With HISS, we obtain for ZnAl2SnN4 (Pm, #6) a volume of the unit cell of 93.59 Å³ and a number of atoms in the cell of 8. With PET-OMAD-S (machine-learned potential), we obtain for Mo3Cu (Pm-3m, #221) a conventional cell volume (Z = 1) of 57.10 Å³. Calculations on Ca2SrAl2As4 (C2/m, #12) with PET-MAD-S 1.6 (machine-learned potential) yield a cell volume V of 448.0 Å³, a number of formula units Z of 2 and a volume per atom of 24.89 Å³. Calculations on Cd2Hg2SSeTe2 (Cmm2, #35) with DFT (PBEsol) yield a unit-cell volume of 486.2 Å³ and a number of formula units Z of 2. With DFT (PBEsol), we obtain for M'-yttrium tantalate (P2/c, #13) a volume of the conventional unit cell (12 atoms) of 145.3 Å³. Calculations on aluminum trichloride (AlCl3) (C2/m, #12) with DFT (r2SCAN) yield a volume of the conventional unit cell of 372.8 Å³ and a number of formula units Z of 4. Calculations on hafnium silicon selenide (HfSiSe) (P4/nmm, #129) with r²SCAN+rVV10 yield a cell volume (6 atoms) of 107.7 Å³ and a volume per atom of 17.96 Å³. Calculations on Ti4C3N (R-3m, #166) with DFT (r2SCAN) yield a unit cell volume (hexagonal axes) of 239.3 Å³ and a number of atoms in the cell of 24. With DFT (PBEsol), we obtain for InCrO2 (C2/m, #12) a cell volume (8 atoms) of 99.35 Å³. With DFT-LDA, we obtain for HfTi2 (P6/mmm, #191) a unit cell volume of 52.76 Å³, a number of formula units Z of 1 and a volume per atom of 17.59 Å³. With DFT (r2SCAN), we obtain for LuO2 (C2/m, #12) a volume of the conventional unit cell (12 atoms) of 145.2 Å³. Calculations on SrAu2S4 (I41/a) with DFT (PBEsol) yield a volume of the conventional unit cell of 619.6 Å³ and a number of formula units Z of 4. With DFT (r2SCAN), we obtain for Lu2YS4 (Cmmm, #65) a cell volume of 314.7 Å³ and a number of formula units Z of 2. With DFT-LDA, we obtain for zinc-blende scandium mononitride (F-43m, #216) a unit cell volume (8 atoms) of 110.8 Å³. With DFT (PBEsol), we obtain for RuAsO4 (I41md, #109) a unit cell volume (24 atoms) of 244.3 Å³ and a volume per atom of 10.18 Å³. Calculations on Sc2GaAlO6 (P21/c, #14) with HSE06+D3 yield a unit cell volume of 187.8 Å³, a number of formula units Z of 2 and a volume per atom of 9.390 Å³. With PET-OMat-S (machine-learned potential), we obtain for Mg3Al3Cd (Cm, #8) a unit cell volume of 278.4 Å³ and a number of formula units Z of 2. With r²SCAN+D3(BJ), we obtain for bcc tantalum metal a volume of the unit cell of 35.67 Å³ and a number of atoms in the cell of 2. Calculations on BiAlO2S (P4mm) with MACE-MPA-0 (machine-learned potential) yield a unit cell volume (5 atoms) of 76.84 Å³. With DFT (PBEsol), we obtain for stannite Cu2HgSiTe4 a volume of the conventional unit cell of 436.8 Å³ and a number of atoms in the cell of 16. Calculations on TlAgSbBr5 (C2/c) with r²SCAN+rVV10 yield a unit-cell volume (Z = 4) of 1036 Å³. With hybrid DFT (HSE06), we obtain for HfTiMoNi (F-43m) a conventional cell volume (16 atoms) of 250.0 Å³. With DFT (r2SCAN), we obtain for ThPd2Ge2 (I4/mmm) a cell volume V (Z = 2) of 189.4 Å³ and a volume per atom of 18.94 Å³. With DFT (r2SCAN), we obtain for Fe4As4SbP3 (Cm, #8) a conventional cell volume of 351.2 Å³ and a number of formula units Z of 2.